- ordered In<sub>0.875</sub>Al<sub>0.125</sub>As (110) surface (F-43m): the study of adsorption in HSE06 (starting from r2SCAN+rVV10's structures) E<sub>ad</sub> of O using HSE06 0.36 eV, E<sub>ad</sub> of S using HSE06 -0.02 eV, HSE06 adsorption energy of O relative to that of S 0.39 eV